DFT results

formula & theory & remark & result \\
\hline
bilayer with MoO$_{3}$ on top of GaSe & r2SCAN+rVV10 & unreliable, as it has next to no gap & binding energy 9.49 meV/Å² \\
bilayer with CdCl$_{2}$ on top of Bi$_{2}$Te$_{2}$S & r2SCAN+rVV10 & - & binding energy 10.5 meV/Å²; spacing 3.60 Å; interface dipole -0.0539 eV \\
bilayer with MoTeS on top of Mo$_{0.75}$W$_{0.25}$S$_{2}$ & r2SCAN+rVV10 & - & binding energy 17.9 meV/Å²; spacing 3.35 Å; interface dipole 0.0575 eV \\
bilayer with GaS on top of GeSe & r2SCAN+rVV10 & - & binding energy 15.79 meV/Å²; spacing 3.449 Å; interface dipole -0.063 eV \\